Simulation summary

| Compound | Space group | Method | Average linear thermal expansivity at T = 300 K from a full QHA calculation with r2SCAN+U [ppm/K] | Proportion of the positive part of the thermal expansion coefficient α at 300 K cancelled by phonons with Grüneisen parameter γ < 0, from r2SCAN with a Hubbard U correction [%] | r2SCAN+U thermoelastic relaxation strength Δ at 300 K [parts per thousand] |
|---|---|---|---|---|---|
| Zn2BeFeSi2O8 | R3 | r2SCAN+U | 1.8 | 44 | 0.46 |